Computed values

Formula  Space group  System  Method  Calculated lowest direct band-gap energy E_dir [eV]
In3GaP2As2  Amm2  +2.25% shear strain between [100] and [010]  evGW@r2SCAN  0.835